DFT results

K3Ac2BiO6 in C2/m | r2SCAN shifted to the HSE06 gap with spin–orbit coupling | refractive index along c* at a wavelength of 589 nm: 1.98 | refractive index at 589 nm for light polarized along a: 2.13 | index of refraction for b-polarized light (589 nm): 2.13
InP(110) with a LiB3O5(100) overlayer | r2SCAN+rVV10 with HSE06 band edges | valence band offset E_v(LiB3O5) − E_v(InP): -5.33 eV | conduction band offset E_c(LiB3O5) − E_c(InP): 1.71 eV
Ba2IrPd3Sn4 in P-4m2 | DFT (r2SCAN) | plasma frequency ω_p: 4.15 eV | √⟨v_F²⟩: 5.55 ×10⁵ m/s | resistivity–mean free path product (ρλ): 16.3 ×10⁻¹⁶ Ω m² | minimum plasma frequency: 2.40 eV | largest principal plasma frequency: 4.79 eV | product of bulk resistivity and mean free path (ρ_0λ) along the optimal axis: 12.2 ×10⁻¹⁶ Ω m²
AuSb2Se in Pmmm, orthorhombic | DFT (r2SCAN) | bare Drude plasma energy: 7.82 eV | smallest principal value of unscreened ħω_p: 7.61 eV | energy of the lowest plasmon mode: 17.06 eV | quasi-static Q_LSPR (−ε_1/ε_2) at 633 nm: 0.49 | opaque-surface solar absorptance α_sol: 22 % | luminous transmittance of a 10 nm thick film: 13 %
Sc4SeS5 in C2/m, at 300 K | DFT (r2SCAN) | cubic anharmonic force as a percentage of the harmonic force at classical thermal displacements: 19 | percentage contribution of four-phonon processes to the scattering of heat-carrying phonons: 6 | off-diagonal contribution to lattice thermal conductivity in percent: 4
AgInS2 in Pmn21, orthorhombic | r2SCAN+rVV10 | reflectivity for light of wavelength 450 nm: 21 % | reflectivity for light of wavelength 550 nm: 23 % | reflectivity for light of wavelength 633 nm: 24 % | reflectivity for light of wavelength 650 nm: 24 %
C18H18FNO in P-1, triclinic | r2SCAN+rVV10 | number of electrons in occupied 2p states per N atom: 3.8 | N 2p-band center vs. VBM (occupied states): -5.31 eV | number of electrons in occupied 2p states per F atom: 5.2 | F 2p-band center vs. VBM (occupied states): -6.47 eV
ScTaO4 in I41md | DFT (r2SCAN) | E_form: -3.45 eV/atom
LiPbSb in P4/nmm, tetragonal | r2SCAN with spin–orbit coupling | r2SCAN gap with SOC: 0.00 eV
AuVSe3 in Cmcm, orthorhombic | r2SCAN+rVV10 | E_form: -0.40 eV/atom
CrNi15Zn4 in P4/mmm, tetragonal | DFT (r2SCAN) | Cr 3d partial density of states at the Fermi level per eV per Cr atom: 0.95 | Ni 3d partial density of states at the Fermi level per eV per Ni atom: 0.70 | Zn 3d partial density of states at the Fermi level per eV per Zn atom: 0.018
BiTe2Br4 in P-1, triclinic | r2SCAN+rVV10 | elastic constant C44: 5.8 GPa | elastic constant C55: 6.3 GPa | elastic constant C66: 6.7 GPa | elastic constant C14: 0.7 GPa | elastic constant C15: 2.8 GPa | elastic constant C16: 0.8 GPa
Y3Rh4Ge13 in Pm-3n, cubic | DFT (r2SCAN) | number of electrons in occupied 4p states per Ge atom: 2.6 | germanium 4p band centre (filled states only, Fermi level at zero): -3.56 eV
Ca2Pt2ZnSn3 in Cm, monoclinic | DFT (r2SCAN) | interband imaginary permittivity ε″ at 3 eV: 12 | interband imaginary permittivity ε″ at 5 eV: 7.0
K2AsOF5 in I4mm, tetragonal | r2SCAN shifted to the HSE06 gap | static refractive index n(0): 1.45 | ε_inf: 2.11 | refractive index at 589 nm: 1.46 | zero-frequency electronic birefringence Δn(0): 0.029 | double refraction for 589 nm light: 0.030 | Abbe no.: 80
RbNa2(CO3)2 in C2/m, monoclinic | hybrid DFT (HSE06) | calculated E_g: 0.00 eV
Tl2SnCl2F4 in C2/m, monoclinic | r2SCAN+rVV10 | first-neighbor distance r(Sn–F): 1.98 angstrom | first-neighbor distance r(Sn–Cl): 2.43 angstrom | first-neighbor distance r(Tl–F): 2.87 angstrom
BaAu11Ge in C2/m | DFT (r2SCAN) | Re ε_r at 633 nm wavelength: -11 | ε_2 at 633 nm: 15
ZnCN2 in I-42d, tetragonal, Er atom occupying a Zn lattice site | r2SCAN with HSE06 band edges (remark: 4f levels left out) | E(+/-) - E_VBM: 3.54 eV | E_CBM - E(+/-): 1.36 eV
MoPt2-type VPt2 | DFT (r2SCAN) | maximum phonon wavenumber: 274 cm^-1 | average phonon frequency ⟨ω⟩: 154 cm^-1 | Debye temperature from the first moment of the phonon density of states: 296 K | largest phonon band gap: 0 cm^-1 | phonon zero-point energy E_ZP: 28.7 meV/atom | specific isochoric heat capacity c_v at T = 298 K: 0.161 J/g·K
CuAlTeS in Cc, monoclinic, S antisite on the Te site, defect formation energy minimized over growth conditions | r2SCAN with HSE06 band edges | defect formation energy at mid-gap: 0.21 eV
Fe6In7GaO21 in P63/m, double counting: following, kelvin: 600 | PBEsol+DMFT at 600 K, paramagnetic | DMFT-calculated electronic gap of the paramagnet: 2.7 eV | maximum single-axis long-lived local moment of the paramagnetic phase from DMFT: 4.69 μB | maximum root-mean-square z component of the instantaneous local moment in DMFT: 4.71 μB
Ca8RhAg2 in C2/m | DFT (r2SCAN) | plasma frequency ω_p: 3.13 eV | √⟨v_F²⟩: 4.04 ×10⁵ m/s | resistivity–mean free path product (ρλ): 21.9 ×10⁻¹⁶ Ω m² | minimum plasma frequency: 2.89 eV | largest principal plasma frequency: 3.54 eV | product of bulk resistivity and mean free path (ρ_0λ) along the optimal axis: 18.0 ×10⁻¹⁶ Ω m²
Ta14V in P42/mnm, tetragonal | DFT (r2SCAN) | calculated E_g: 0.00 eV
SiAsS3 in C2/m, monoclinic | B3PW91 | calculated direct band gap: 2.844 eV | optical transition energy (median): 5.429 eV
Ba2VO2F5 in P-1, triclinic, holes | r2SCAN with spin–orbit coupling (remark: The holes are so heavy that they may hop rather than move in bands, which the calculation assumes) | Seebeck coefficient at 600 K and a carrier concentration of 1e+18 cm⁻³: 785 μV K⁻¹ | Seebeck coefficient at 600 K and a carrier concentration of 1e+19 cm⁻³: 587 μV K⁻¹ | Seebeck coefficient at 600 K and a carrier concentration of 1e+20 cm⁻³: 388 μV K⁻¹ | Seebeck coefficient at 600 K and a carrier concentration of 1e+21 cm⁻³: 187 μV K⁻¹
gamma-Mg2GeO4, Mg-site vacancy, defect formation energy minimized over growth conditions | r2SCAN with HSE06 band edges (remark: further charges may be stable) | defect formation energy at the valence band maximum (q = -1): 5.60 eV | defect formation energy at the valence band maximum (q = -2): 8.10 eV
Ge(SO3)2 in P21/c | DFT (r2SCAN) | static k value: 7.1
Y2GeO4(CO3) in P-1, at 600 K | DFT (r2SCAN) | lattice contribution to the thermal conductivity along a within one grain of size 100 nm: 2.0 W/(m K) | κ_L along b in a single 100 nm grain: 1.7 W/(m K) | single-grain lattice thermal conductivity κ_l (c axis, 100 nm grain): 1.7 W/(m K)
HfSi2O6 in C2/c, monoclinic, for T = 300 K | DFT (r2SCAN) | lattice contribution to the thermal conductivity along a within one grain of size 100 nm: 5.3 W/(m K) | κ_L along b in a single 100 nm grain: 5.3 W/(m K) | single-grain lattice thermal conductivity κ_l (c axis, 100 nm grain): 10 W/(m K)
MnRh2Zn in Fm-3m, cubic | DFT (r2SCAN) | average Bader charge of Mn: 0.87 e | average Bader charge of Rh: -0.63 e | average Bader charge of Zn: 0.40 e
In3GaAs3Sb in R3m, rhombohedral | DFT (PBEsol) | cell volume per atom: 28.3 Å³/atom